{"compound": "SrMg2As2(0001)/CsS(010) heterostructure", "method": "r2SCAN+rVV10 with HSE06 band edges", "valence-band edge of SrMg2As2 above that of CsS [eV]": 0.506, "conduction-band edge of SrMg2As2 above that of CsS [eV]": -0.339}
{"compound": "CuGaTe2(110)/cubic CdS(110) heterostructure", "method": "r2SCAN+rVV10", "valence-band edge of CuGaTe2 above that of CdS [eV]": 1.71}